Task: estimate the r2SCAN result for GaCuPd₁₄ (space group Amm2, no. 38).
Answer: formation energy relative to the convex hull 31 meV atom⁻¹, E_coh 4.13 eV per atom, DOS(EF) 1.09 per eV per atom, bare Sommerfeld coefficient 41.3 mJ/(mol K²) and D_calc 11.46 g/cm³

Q: What does r2SCAN give for ZrCoRhSn (space group F-43m)?
A: The formation energy relative to the convex hull is 6 meV atom⁻¹, the E_coh is 5.41 eV per atom, the DOS(EF) is 0.16 per eV per atom, the bare Sommerfeld coefficient is 1.52 mJ/(mol K²), the D_calc is 9.37 g/cm³ and the heat of formation with spin-orbit effects included is -0.629 eV per atom.

Task: estimate the r2SCAN result for FeAsS (space group Pmn2₁, no. 31).
Answer: formation energy relative to the convex hull 15 meV atom⁻¹, E_coh 3.85 eV per atom, DOS(EF) 0.09 per eV per atom, bare Sommerfeld coefficient 0.60 mJ/(mol K²) and D_calc 6.12 g/cm³
As measured, FeAsS (arsenopyrite, P21/c) has a density of 6.1 g/cm³.

Task: estimate the r2SCAN result for Sr3Ag3Zn (space group C2/m).
Answer: formation energy relative to the convex hull 7 meV atom⁻¹, E_coh 2.49 eV per atom, DOS(EF) 0.46 per eV per atom, bare Sommerfeld coefficient 7.63 mJ/(mol K²) and D_calc 5.38 g/cm³

Q: What does r2SCAN give for Mg2ZrZn (space group Pmma)?
A: The formation energy relative to the convex hull is 71 meV atom⁻¹, the E_coh is 2.74 eV per atom, the DOS(EF) is 0.40 per eV per atom, the bare Sommerfeld coefficient is 3.80 mJ/(mol K²) and the D_calc is 4.28 g/cm³.

Task: estimate the r²SCAN+rVV10 result for IrNiBa₂ (space group R3m, no. 160).
Answer: formation energy relative to the convex hull 16 meV atom⁻¹, E_coh 4.40 eV per atom, DOS(EF) 0.36 per eV per atom, bare Sommerfeld coefficient 3.40 mJ/(mol K²), D_calc 6.60 g/cm³ and heat of formation with spin-orbit effects included -0.146 eV per atom

Task: estimate the r2SCAN result for Rh₄Ni₅Fe (space group C2/m, no. 12).
Answer: formation energy relative to the convex hull 35 meV atom⁻¹, E_coh 4.99 eV per atom, DOS(EF) 0.87 per eV per atom, bare Sommerfeld coefficient 20.4 mJ/(mol K²) and D_calc 10.34 g/cm³

Q: What does r2SCAN give for Fe2VGa (space group P4/mmm)?
A: The formation energy relative to the convex hull is 88 meV atom⁻¹, the E_coh is 4.30 eV per atom, the DOS(EF) is 0.38 per eV per atom, the bare Sommerfeld coefficient is 3.64 mJ/(mol K²) and the D_calc is 8.00 g/cm³.

Task: estimate the r²SCAN+rVV10 result for Y₃GeTe₂ (space group P3̄m1, no. 164).
Answer: formation energy relative to the convex hull 40 meV atom⁻¹, E_coh 5.17 eV per atom, DOS(EF) 0.30 per eV per atom, bare Sommerfeld coefficient 4.32 mJ/(mol K²), D_calc 5.89 g/cm³ and heat of formation with spin-orbit effects included -1.481 eV per atom

Q: What does r2SCAN give for SnRu₂Y₃ (space group P4/mmm, no. 123)?
A: The formation energy relative to the convex hull is 87 meV atom⁻¹, the E_coh is 5.18 eV per atom, the DOS(EF) is 0.40 per eV per atom, the bare Sommerfeld coefficient is 5.70 mJ/(mol K²), the D_calc is 7.44 g/cm³ and the heat of formation with spin-orbit effects included is -0.476 eV per atom.

Q: What does r2SCAN give for Ga₆Pt₃La₂ (space group P6̄2m, no. 189)?
A: The formation energy relative to the convex hull is 78 meV atom⁻¹, the E_coh is 4.69 eV per atom, the DOS(EF) is 0.47 per eV per atom, the bare Sommerfeld coefficient is 12.2 mJ/(mol K²), the D_calc is 9.65 g/cm³ and the heat of formation with spin-orbit effects included is -0.869 eV per atom.

Q: What does r2SCAN give for Fe₃NbTi₂ (space group P4/mmm, no. 123)?
A: The formation energy relative to the convex hull is 71 meV atom⁻¹, the E_coh is 5.08 eV per atom, the DOS(EF) is 0.79 per eV per atom, the bare Sommerfeld coefficient is 11.16 mJ/(mol K²) and the D_calc is 7.09 g/cm³.

Task: estimate the r2SCAN result for Ga₄Mg₃Ca (space group P4/mmm, no. 123).
Answer: formation energy relative to the convex hull 102 meV atom⁻¹, E_coh 2.55 eV per atom, DOS(EF) 0.32 per eV per atom, bare Sommerfeld coefficient 6.08 mJ/(mol K²) and D_calc 4.09 g/cm³

Task: estimate the r2SCAN result for RhNi₂Te₂ (space group P2₁/m, no. 11).
Answer: formation energy relative to the convex hull 87 meV atom⁻¹, E_coh 4.06 eV per atom, DOS(EF) 0.47 per eV per atom, bare Sommerfeld coefficient 5.55 mJ/(mol K²), D_calc 8.74 g/cm³ and heat of formation with spin-orbit effects included -0.194 eV per atom

Q: What does r2SCAN give for Al₅AuPtBa (space group Imm2, no. 44)?
A: The formation energy relative to the convex hull is 0.0 meV atom⁻¹, the E_coh is 4.32 eV per atom, the DOS(EF) is 0.26 per eV per atom, the bare Sommerfeld coefficient is 4.80 mJ/(mol K²), the D_calc is 6.85 g/cm³ and the heat of formation with spin-orbit effects included is -0.694 eV per atom.

Task: estimate the r2SCAN result for MgAg2Bi (space group P4/mmm).
Answer: formation energy relative to the convex hull 110 meV atom⁻¹, E_coh 2.46 eV per atom, DOS(EF) 0.21 per eV per atom, bare Sommerfeld coefficient 1.96 mJ/(mol K²), D_calc 8.75 g/cm³ and heat of formation with spin-orbit effects included -0.007 eV per atom

Task: estimate the r2SCAN result for LaCa₂Sr (space group R3̄m, no. 166).
Answer: formation energy relative to the convex hull 65 meV atom⁻¹, E_coh 2.41 eV per atom, DOS(EF) 1.11 per eV per atom, bare Sommerfeld coefficient 10.44 mJ/(mol K²) and D_calc 2.83 g/cm³

Q: What does r2SCAN give for CaAg3Pd4O12 (space group Im-3)?
A: The formation energy relative to the convex hull is 42 meV atom⁻¹, the E_coh is 3.73 eV per atom, the DOS(EF) is 0.43 per eV per atom, the bare Sommerfeld coefficient is 20.4 mJ/(mol K²) and the D_calc is 7.26 g/cm³.

Q: What does r2SCAN give for GdCu6 (space group Pnma)?
A: The formation energy relative to the convex hull is 15 meV atom⁻¹, the E_coh is 4.04 eV per atom, the DOS(EF) is 0.39 per eV per atom, the bare Sommerfeld coefficient is 6.37 mJ/(mol K²) and the D_calc is 9.06 g/cm³.

Task: estimate the r2SCAN result for AuPt₂Y₃ (space group P4/mmm, no. 123).
Answer: formation energy relative to the convex hull 67 meV atom⁻¹, E_coh 5.68 eV per atom, DOS(EF) 0.56 per eV per atom, bare Sommerfeld coefficient 7.98 mJ/(mol K²), D_calc 10.86 g/cm³ and heat of formation with spin-orbit effects included -1.142 eV per atom

Task: estimate the r2SCAN result for PtIrCo₆ (space group P6̄m2, no. 187).
Answer: formation energy relative to the convex hull 17 meV atom⁻¹, E_coh 5.19 eV per atom, DOS(EF) 0.79 per eV per atom, bare Sommerfeld coefficient 14.96 mJ/(mol K²), D_calc 12.95 g/cm³ and heat of formation with spin-orbit effects included -0.041 eV per atom

Task: estimate the r2SCAN result for Ag₄CuLa₅ (space group P4/mmm, no. 123).
Answer: formation energy relative to the convex hull 19 meV atom⁻¹, E_coh 3.73 eV per atom, DOS(EF) 0.78 per eV per atom, bare Sommerfeld coefficient 18.3 mJ/(mol K²) and D_calc 7.30 g/cm³

Task: estimate the r2SCAN result for Rh₃Y₂Ge (space group R3̄m, no. 166).
Answer: formation energy relative to the convex hull 0.0 meV atom⁻¹, E_coh 5.67 eV per atom, DOS(EF) 0.53 per eV per atom, bare Sommerfeld coefficient 7.50 mJ/(mol K²) and D_calc 8.77 g/cm³

Task: estimate the r2SCAN result for SnTiScC (space group P3̄m1, no. 164).
Answer: formation energy relative to the convex hull 72 meV atom⁻¹, E_coh 5.66 eV per atom, DOS(EF) 0.53 per eV per atom, bare Sommerfeld coefficient 5.00 mJ/(mol K²), D_calc 5.63 g/cm³ and heat of formation with spin-orbit effects included -0.766 eV per atom

Q: What does r2SCAN give for PtNiW (space group Imm2, no. 44)?
A: The formation energy relative to the convex hull is 8 meV atom⁻¹, the E_coh is 6.31 eV per atom, the DOS(EF) is 0.54 per eV per atom, the bare Sommerfeld coefficient is 3.81 mJ/(mol K²), the D_calc is 17.63 g/cm³ and the heat of formation with spin-orbit effects included is -0.198 eV per atom.

Task: estimate the r2SCAN result for CaAu4Al8Si (space group I4/mmm).
Answer: formation energy relative to the convex hull 0.0 meV atom⁻¹, E_coh 4.05 eV per atom, DOS(EF) 0.22 per eV per atom, bare Sommerfeld coefficient 7.1 mJ/(mol K²), D_calc 6.88 g/cm³ and heat of formation with spin-orbit effects included -0.576 eV per atom

Task: estimate the r2SCAN result for CoFeScP₂ (space group I4̄m2, no. 119).
Answer: formation energy relative to the convex hull 37 meV atom⁻¹, E_coh 4.94 eV per atom, DOS(EF) 0.45 per eV per atom, bare Sommerfeld coefficient 5.25 mJ/(mol K²) and D_calc 5.89 g/cm³

Q: What does r2SCAN give for RhCrV₄ (space group Cmmm, no. 65)?
A: The formation energy relative to the convex hull is 48 meV atom⁻¹, the E_coh is 4.81 eV per atom, the DOS(EF) is 0.57 per eV per atom, the bare Sommerfeld coefficient is 8.10 mJ/(mol K²) and the D_calc is 7.65 g/cm³.

Task: estimate the r2SCAN result for In₂Pd₂Sr (space group I4/mmm, no. 139).
Answer: formation energy relative to the convex hull 37 meV atom⁻¹, E_coh 3.63 eV per atom, DOS(EF) 0.41 per eV per atom, bare Sommerfeld coefficient 4.90 mJ/(mol K²) and D_calc 7.47 g/cm³

Q: What does r2SCAN give for TiPd5Sn (space group P4/mmm)?
A: The formation energy relative to the convex hull is 27 meV atom⁻¹, the E_coh is 4.64 eV per atom, the DOS(EF) is 0.22 per eV per atom, the bare Sommerfeld coefficient is 3.57 mJ/(mol K²), the D_calc is 9.99 g/cm³ and the heat of formation with spin-orbit effects included is -0.571 eV per atom.

Q: What does r2SCAN give for MoTi₃B₄ (space group Pm, no. 6)?
A: The formation energy relative to the convex hull is 0.0 meV atom⁻¹, the E_coh is 6.44 eV per atom, the DOS(EF) is 0.39 per eV per atom, the bare Sommerfeld coefficient is 7.44 mJ/(mol K²) and the D_calc is 5.64 g/cm³.

Q: What does r2SCAN give for Ti7SiN8 (space group Fm-3m)?
A: The formation energy relative to the convex hull is 175 meV atom⁻¹, the E_coh is 6.40 eV per atom, the DOS(EF) is 0.48 per eV per atom, the bare Sommerfeld coefficient is 18.1 mJ/(mol K²) and the D_calc is 5.32 g/cm³.